DFT results

According to DFT-HSE06, trigonal Bi1 Cs1 H1 In1 (space group No. 156) has a conventional cell volume (4 atoms) of 135.4 Å³. According to SevenNet-0 (machine-learned potential), monoclinic As1 Nb1 P1 (space group No. 12) has a conventional cell volume of 209.1 Å³ and a number of atoms in the cell of 12. At the DFT-r2SCAN level, tetragonal Ge16 Mo7 Ta1 (space group No. 139) shows a conventional cell volume (48 atoms) of 728.2 Å³. At the PET-MAD-S 1.6 (machine-learned potential) level, cubic PbF₂ shows a conventional cell volume (12 atoms) of 208.4 Å³. According to DFT-r2SCAN, LiZrRhSn (space group F-43m) has a conventional cell volume (16 atoms) of 268.5 Å³. At the DFT (LDA) level, tetragonal Ag1 B2 Cu1 Se4 (space group No. 82) shows a conventional cell volume of 283.3 Å³ and a number of atoms in the cell of 16. According to DFT-PBEsol, rhombohedral C1 Ru3 Zr1 (space group No. 166) has a conventional cell volume (hexagonal axes, Z = 3) of 198.8 Å³. According to HSE06+D3, orthorhombic Ag1 Bi1 O2 (space group No. 29) has a conventional cell volume of 253.6 Å³ and a number of formula units Z of 4. At the r²SCAN+U level, CaMn3GeO8 (space group Cm) shows a conventional cell volume (Z = 2) of 288.3 Å³. According to DFT-r2SCAN, Fe4Ir (space group I4/m) has a conventional cell volume of 124.5 Å³, a number of formula units Z of 2 and a volume per atom of 12.45 Å³. At the DFT-PBEsol level, tetragonal Fe2 Si2 Y1 (space group No. 139) shows a conventional cell volume of 144.9 Å³, a number of formula units Z of 2 and a volume per atom of 14.49 Å³. At the DFT-PBE level, cubic K3 Li4 Na1 S4 (space group No. 215) shows a conventional cell volume of 297.3 Å³ and a number of atoms in the cell of 12. According to MACE-MPA-0 (machine-learned potential), rhombohedral Cu6 Ir1 (space group No. 166) has a conventional cell volume (hexagonal axes) of 261.8 Å³ and a number of formula units Z of 3. At the DFT-r2SCAN level, rhombohedral Er1 O6 Te1 Tl3 (space group No. 167) shows a conventional cell volume (hexagonal axes, 66 atoms) of 1183 Å³. At the DFT-r2SCAN level, LaO2 (space group P-1) shows a conventional cell volume (9 atoms) of 147.6 Å³. According to DFT-r2SCAN, hexagonal Al3 Ni1 Pt2 Zr3 (space group No. 189) has a conventional cell volume of 154.0 Å³ and a number of formula units Z of 1.